Simulation summary

DFT (PBE) gives SrCaC2O6 (Pmc21) a volume of the unit cell of 256.2 Å³ and a number of atoms in the cell of 20.
r2SCAN meta-GGA predicts that tetragonal Pd-Pb compound PdPb₂ (I4/mcm) has a cell volume V of 283.9 Å³ and a number of formula units Z of 4.
DFT (PBE) predicts that monoclinic niobium vanadium oxide (NbVO₅) (P2/m) has a volume of the conventional unit cell (Z = 2) of 224.3 Å³.
r²SCAN+U gives rhombohedral rubidium niobium vanadium chloride (Rb₂Nb₆VCl₁₈) (R3̄) a volume of the conventional unit cell (hexagonal axes) of 1886 Å³, a number of formula units Z of 3 and a volume per atom of 23.28 Å³.